crystal; symmetry; system; functional; remark; result
Mn5FeC2; Pmn21; at 4 GPa; DFT (r2SCAN); -; "longest C–neighbour distance in the first coordination sphere 1.997 Å; volume change -1.127 %"
C17H13N3OS; No. 11; -; r2SCAN+rVV10 shifted to the HSE06 gap; -; "real part of the refractive index for E ∥ b at 589 nm 1.57; n(589 nm) at 19° from the a axis 2.21; RI at 589 nm (31° from the c axis) 2.29"
Fr3Bi2Cl9; No. 164; -; r2SCAN+rVV10; -; "EFG tensor eigenvalue Vzz for Bi -4.50 ×10²¹ V/m²; asymmetry parameter of the electric field gradient at Bi 0.00; Bi quadrupolar coupling magnitude 45.9 MHz; highest zero-field quadrupole resonance frequency of the Bi nuclei 7.65 MHz"
MgV2Rh9; No. 123; -; DFT (r2SCAN); -; "reflectance (λ = 450 nm) 74 %; reflectance (λ = 550 nm) 76 %; reflectance (λ = 633 nm) 75 %; reflectance (λ = 650 nm) 74 %"
Sc6P2O; No. 14; -; DFT (r2SCAN); -; "number of electrons in occupied 3d states per Sc atom 1.9; occupied Sc 3d band center relative to the Fermi level -1.68 eV; number of electrons in occupied 3p states per P atom 4.0; occupied P 3p band center relative to the Fermi level -3.80 eV; number of electrons in occupied 2p states per O atom 5.0; occupied O 2p band center relative to the Fermi level -6.38 eV"
lithium tetrahydroberyllate; No. 14; positive charge carriers (holes); HSE06 + spin-orbit coupling; -; "Seebeck coefficient α for a doping density of 1e+18/cm³ at 900 K 787 μV K⁻¹; Seebeck coefficient α for a doping density of 1e+19/cm³ at 900 K 589 μV K⁻¹; Seebeck coefficient α for a doping density of 1e+20/cm³ at 900 K 391 μV K⁻¹; Seebeck coefficient α for a doping density of 1e+21/cm³ at 900 K 196 μV K⁻¹"
BaGa2Te4; No. 125; -; r2SCAN+rVV10 shifted to the HSE06 gap; -; "calculated absorption onset relative to the band gap 1.17 eV; photon energy at which the direct absorption coefficient reaches 10 μm⁻¹ 2.52 eV; absorption coefficient at 589 nm from direct transitions 0.27 per μm; limiting efficiency of a 0.5-micrometre-thick solar cell based on the direct absorption spectrum 8.4 %"
BaCoOsO6; No. 149; -; r2SCAN+U; without LO-TO splitting; ω_max(Γ) 778 cm-1